Computed values

As measured, CaSiO3 (wollastonite, P-1) has a thermal conductivity of 4.03 W/(m K) (polycrystal, 298 K, mineral aggregate, average over orientations) and a thermal conductivity of 4.03 W/(m K) (polycrystal, 298 K, average over crystal orientations). When parawollastonite (CaSiO3) (300 K) is calculated with r2SCAN meta-GGA, the phononic part of the thermal conductivity for heat flow along the crystallographic a axis is 4.1 W/(m K), the phonon thermal conductivity along b is 5.8 W/(m K) and the κph ∥ c is 3.6 W/(m K). We ran PBEsol with spin–orbit coupling on WRu3 (P-6m2) and found that its electrical resistivity along the a axis at 300 K is 16 μΩ·cm and its c-axis resistivity at 300 K is 21 μΩ·cm. We ran r2SCAN meta-GGA on Sc6Te3SeS2 (C2/m) and found that its Sc 3d orbital occupancy per atom is 2.0, its EF-referenced center of mass of the occupied Sc 3d partial DOS is -2.91 eV, its Te 5s orbital occupancy per atom is 1.7, its EF-referenced center of mass of the occupied Te 5s partial DOS is -12.45 eV, its Te 5p orbital occupancy per atom is 4.7 and its EF-referenced center of mass of the occupied Te 5p partial DOS is -4.02 eV. Measurements on KCN (NaCl type, Fm-3m) find a bulk modulus of 14.3 GPa. When KCN (P63mc) is calculated with r2SCAN meta-GGA, the bulk modulus B0 is 12 GPa. We ran r2SCAN+rVV10 on Hg2CdGeF6 (C2/m) and found that its minimum Ge–F interatomic distance is 1.77 Å, its minimum Cd–F interatomic distance is 2.31 Å and its minimum Hg–Cd interatomic distance is 2.72 Å. When valence-band holes in Na2CN2 (C2/m) is calculated with HSE06 with spin–orbit coupling, the (PF/τ)_max (300 K) is 26 ×10¹⁰ W/(m K² s), the (PF/τ)_max (600 K) is 48 ×10¹⁰ W/(m K² s) and the (PF/τ)_max (900 K) is 58 ×10¹⁰ W/(m K² s). When Ti3TaTl2C2 (P3m1) is calculated with PET-MAD-S 1.6 (machine-learned potential), the formation energy is -0.6 eV per atom. We ran r2SCAN+rVV10 shifted to the HSE06 gap on CuGaTeSe (Cc) and found that its theoretical onset–gap separation (E_onset − E_gap) is 0.11 eV, its photon energy hν at the 10 per micron onset of direct absorption is 2.32 eV, its optical absorption coefficient for vertical transitions at a wavelength of 589 nm is 6.2 per μm and its photovoltaic efficiency limit of a 0.5 μm film from direct optical transitions is 30.0 %. When Sr2UPuN4 (P2/m) is calculated with r2SCAN meta-GGA, the electronic density of states N(EF) with SO coupling is 0.26 per eV per atom. We ran r2SCAN meta-GGA on FeCoNi2 (Pmmn) and found that its cell volume per atom is 11 Å^3/atom. When BiSi on amorphous ZrO2 is calculated with r2SCAN meta-GGA (remark: a learned potential made the glass), the vacuum work function of the separated metal slab is 4.164 eV and the unrelaxed work of adhesion is 0.451 J/m2. We ran r2SCAN+rVV10 with HSE06 band edges on Se-site F (FSe) in ordered ZnTe0.5Se0.5 (I-42d) (at the allowed chemical potentials that minimize its formation energy) and found that its formation energy with the Fermi level at midgap is 1.48 eV. We ran DFT-LDA on V5Cr (P4/mmm) and found that its theoretical band gap Eg is 0.0 eV. When TiPdSi (Pnma) is calculated with r2SCAN meta-GGA, the 3d-projected local density of states at the Fermi level per eV per titanium atom is 0.28, the 4d-projected local density of states at the Fermi level per eV per palladium atom is 0.054 and the 3p-projected local density of states at the Fermi level per eV per silicon atom is 0.046. When V2TeSe3 (Pm) is calculated with r2SCAN+rVV10, the minimum V–Se interatomic distance is 2.45 Å and the minimum V–Te interatomic distance is 2.77 Å. We ran r2SCAN meta-GGA on elpasolite Cs2KInF6 and found that its bulk modulus B0 is 37 GPa.